First-principles data

## Al3GaBP5 (Cm, #8)
GFN1-xTB (tight binding) results
average volume per atom: 19.6 Å³ per atom